Computed values

Crystal  Symmetry  Functional  Remark  Result
ClF2  P-1  r2SCAN+rVV10  -  cell volume V 196.6 Å³; number of formula units Z 4
Mn2Ge  P-62m  MACE-MPA-0 (machine-learned potential)  doubtful: it relaxed to a cell whose proportions differ from the given one's by over 8%  conventional cell volume 122.3 Å³; number of formula units Z 3
GeSi3  R-3m  DFT (r2SCAN)  -  cell volume V (hexagonal axes) 497.8 Å³; number of atoms in the cell 24
YZn3As3  P63/mmc  DFT (r2SCAN)  -  unit cell volume 298.6 Å³; number of formula units Z 2
Sc2ZrAlC  P4/mmm  DFT-LDA  -  volume of the conventional unit cell (5 atoms) 86.56 Å³
InSnF5  Immm  r2SCAN+SOC  -  unit cell volume 287.2 Å³; number of formula units Z 2
Cs2TlAsTe3  P213  r2SCAN+rVV10  -  unit cell volume 1182 Å³; number of atoms in the cell 28
Cd3Hg2Se2S3  Imm2  Stillinger-Weber (force field)  -  cell volume 521.3 Å³; number of formula units Z 2
LaAgSeS  P3m1  AM05  -  unit cell volume (12 atoms) 313.7 Å³; volume per atom 26.14 Å³
Hf2TaMo3  Cmm2  r2SCAN+SOC  -  cell volume (Z = 2) 213.9 Å³
SnSi3CGe3  Pm  SevenNet-0 (machine-learned potential)  -  unit-cell volume (8 atoms) 163.5 Å³
TlCd  P4/mmm  AM05  -  volume of the unit cell 50.81 Å³; number of atoms in the cell 2; volume per atom 25.40 Å³
Si4GeSn3  P2  DFT-LDA  -  volume of the conventional unit cell 194.8 Å³; number of formula units Z 1; volume per atom 24.36 Å³
K2TaBiO6  Fm-3m  SevenNet-l3i5 (machine-learned potential)  -  volume of the unit cell (Z = 4) 562.9 Å³
B2 LaMg  -  DFT (r2SCAN)  -  conventional cell volume (Z = 1) 62.90 Å³; volume per atom 31.45 Å³
Pb4CdSe3Te2  C2/m  SevenNet-0 (machine-learned potential)  -  volume of the unit cell (Z = 2) 611.1 Å³
Mn2Fe3Al4  P-3m1  PET-OMat-S (machine-learned potential)  -  cell volume (9 atoms) 112.9 Å³
TlGaSeTe  Fmmm  DFT (PBE)  -  volume of the conventional unit cell (32 atoms) 968.1 Å³; volume per atom 30.25 Å³
Cs2RbKCl2F2  P2/m  DFT (r2SCAN)  -  conventional cell volume 260.8 Å³; number of formula units Z 1
LiInSe2  Pna21  r2SCAN+rVV10  -  unit cell volume 414.9 Å³; number of atoms in the cell 16
ZnNiO3  R-3  r2SCAN+rVV10  -  volume of the unit cell (hexagonal axes) 279.0 Å³; number of formula units Z 6
GaAl2V3O12  I-4  hybrid DFT (HSE06)  -  cell volume 752.0 Å³; number of atoms in the cell 36
KCuH2O2  C2  DFT-LDA  -  volume of the unit cell 147.2 Å³; number of formula units Z 2; volume per atom 12.27 Å³
Fe3Ni  I4/mmm  DFT (r2SCAN)  -  cell volume V (16 atoms) 186.7 Å³